Simulation summary

* AuNpI6 (C2/m, no. 12), 237Np Mössbauer spectroscopy: r2SCAN+rVV10 Np isomer shift δ (vs. NpAl2) 3 mm/s